Simulation summary

RuAsI (No. 187) / rev-vdW-DF2 / conventional cell volume (6 atoms): 135.2 Å³
alpha-Al2O3 / RPBE / conventional cell volume (hexagonal axes): 266.1 Å³ / number of atoms in the cell: 30 / volume per atom: 8.869 Å³
BaLaS2F (No. 129) / PET-OMat-S (machine-learned potential) / conventional cell volume (10 atoms): 265.6 Å³ / volume per atom: 26.56 Å³
TiVO4 (No. 7) / r2SCAN+U+rVV10 / conventional cell volume: 120.0 Å³ / number of atoms in the cell: 12
NbMoC2 (No. 174) / r2SCAN / conventional cell volume (12 atoms): 131.3 Å³
NaCl-type SrTe / PBE+D3 / conventional cell volume (Z = 4): 295.8 Å³
Zr4N4BrClI2 (No. 40) / rev-vdW-DF2 / conventional cell volume: 1098 Å³ / number of atoms in the cell: 48
Pd4CdAg2 (No. 71) / HSE06 / conventional cell volume (Z = 2): 228.3 Å³ / volume per atom: 16.31 Å³
Ti6PbBi (Pm-3) / r2SCAN / conventional cell volume (8 atoms): 150.2 Å³
TaSn (No. 65) / PET-MAD-S 1.6 (machine-learned potential) / conventional cell volume: 275.7 Å³ / number of formula units Z: 6
Ca4YScS6 (No. 12) / r2SCAN / conventional cell volume (Z = 2): 516.7 Å³ / volume per atom: 21.53 Å³
SnCd3SSe3 (No. 42) / r2SCAN / conventional cell volume: 746.6 Å³ / number of atoms in the cell: 32